Simulation summary

r2SCAN+rVV10 run on Br4 Cs2 I2 Pd1 (I4/mmm) finished: bulk modulus B = 18 GPa
r²SCAN run on YBiO2S (P21/m) finished: number of electrons in occupied 2p states per O atom = 4.9, O 2p-band center vs. VBM (occupied states) = -3.47 eV, number of electrons in occupied 3p states per S atom = 4.9, S 3p-band center vs. VBM (occupied states) = -1.45 eV
r²SCAN run on Rh1 Sc5 (C2/m) finished: largest magnetic moment from the spin density integrated over an atomic sphere = 0.43 Bohr magnetons
r²SCAN run on S6 Sc1 Ta3 (R32) finished: Debye velocity vD = 2.99 km s⁻¹, maximum speed of sound in any direction = 5.58 km s⁻¹, slowest speed of sound in any crystal direction = 1.99 km s⁻¹, characteristic acoustic impedance of the polycrystalline material = 33.9 MRayl, minimum lattice thermal conductivity at 300 K (Cahill model) = 0.75 W m⁻¹ K⁻¹